First-principles data

Within r²SCAN, with independent particles, Cu16Mg6Si7 (Fm-3m, no. 225) is found to have a k_film(365 nm) of 3.42 and a real part of the film's complex refractive index at 365 nm of 2.03.
Zr2CoCuGe2 (I-42d) was studied in r²SCAN with the gap of HSE06, with independent particles, where its k_film(365 nm) equals 2.97 and its real part of the film's complex refractive index at 365 nm equals 3.79.
NaPb2LaSnSe5 (P1) was studied in r²SCAN with the gap of HSE06, with independent particles, where its k_film(365 nm) equals 2.15 and its real part of the film's complex refractive index at 365 nm equals 3.93.
Zr5Ge3 (P63/mcm) was studied in r²SCAN, with independent particles, where its k_film(365 nm) equals 2.17 and its real part of the film's complex refractive index at 365 nm equals 2.57.
M-type TaHoO4 was studied in r²SCAN with the gap of HSE06, with independent particles, where its k_film(365 nm) equals 0.00 and its real part of the film's complex refractive index at 365 nm equals 2.14.